With DFT (r2SCAN), we obtain for AlBMo MAB phase (space group Cmcm) a phonon-limited resistivity at 300 K along the best direction in r2SCAN, with any correction for spin-orbit coupling of 12.09 μΩ cm.